Simulation summary

According to r2SCAN+rVV10 shifted to the HSE06 gap, C17H22N2O2 (space group P1) has a long-wavelength refractive index of 1.74, an optical permittivity ε_opt of 3.02, a real part of the complex refractive index at 589 nm of 1.77, a birefringence Δn at long wavelengths of 0.079, a birefringence Δn at 589 nm of 0.088 and an Abbe number (νd) of 28.
According to DFT-PBEsol, ScLaLi2Te4 (space group P2/m) has a lowest zone-center optical phonon frequency (negative if imaginary) of 45.13 1/cm.
At the r2SCAN+rVV10 level, Ba2OI2 (space group Ibam) (300 K) shows a median mean free path of heat-carrying phonons of 7.8 nm, a median velocity of the phonons responsible for heat conduction of 1.5 km s⁻¹ and a median relaxation time τ of the heat carriers of 5.2 ps.
At the r2SCAN+rVV10 level, C6H6N4S4 (space group C2/c) shows a stiffness matrix element C11 of 27.5 GPa, a stiffness matrix element C12 of 7.8 GPa, a stiffness matrix element C13 of 6.3 GPa, a stiffness matrix element C22 of 16.5 GPa, a stiffness matrix element C23 of 8.8 GPa and a stiffness matrix element C33 of 21.8 GPa.
At the DFT (r2SCAN) level, VMnZn3N4 (space group Pmn21) shows a maximum local moment m_max of 3.20 μ_B, a saturation magnetisation μ_0M_s of 0.06 T, a spin polarization ratio at the Fermi energy (absolute value) of 32 % and a ferromagnetic stabilization energy relative to the lowest competing magnetic order of -141 meV per magnetic atom.
According to r2SCAN+U shifted to the HSE06 gap, UCoBa2O6 (space group Fm-3m) has an E_onset (direct absorption, α = 10/μm) of 3.97 eV, an absorption coefficient at 589 nm from direct transitions of 0.00 per μm and a limiting efficiency of a 0.5-micrometre-thick solar cell based on the direct absorption spectrum of 0.6 %.
According to hybrid DFT (HSE06), the Cd3Se2S (010) surface (space group Cc) (top layer Cd2SeS, then Cd2Se2, from the bulk band edges) has a surface electron affinity (EA) of 4.66 eV.
At the r2SCAN+U level, cubic double perovskite strontium chromium rhenium oxide shows a bare intraband plasma frequency ħω_p of 2.36 eV, a lowest plasmon energy of 1.04 eV, a width of the transparency window above the plasmon of 1.60 eV, an αs (opaque sample) of 76 %, a fraction of daylight transmitted by a 10-nm-thick film of 91 % and an average interband contribution to Im(ε) in the 800–2500 nm range of 0.22.
According to r2SCAN+U, LiMn3H6Se8O24 (space group R-3) has an electron DOS mass mde of 1.8 m₀, a 300 K effective density of conduction-band states NC of 5.8e+19 per cm³, an energy of the next same-spin conduction band above the lowest conduction band of 0.47 eV, a separation between Ec↑ and Ec↓ of 1.74 eV, a mh of 11 m₀ and a valence band DOS mass of 10 m₀.
According to DFT (r2SCAN), Sn2Rh2Ti (space group Pmmn) has a fractional change in magnetic moment per fractional change in volume of 1.32 and a bulk modulus of 145 GPa.
At the DFT (r2SCAN) level, SnMgCe (space group Pnma) shows a cell volume per atom of 27.7 Å3/atom.
According to r2SCAN+rVV10, Sn2GeO4 (space group P21) has a ρ of 5.82 g cm⁻³, an energy relative to the most stable decomposition products of 57 meV per atom and a cohesive energy (E_coh) of 4.82 eV atom⁻¹.